At the DFT (PBEsol) level, CdZn<sub>3</sub>Se<sub>2</sub>Te<sub>2</sub> (space group R3m, no. 160) shows a mean atomic volume of 26.5 Å3/atom.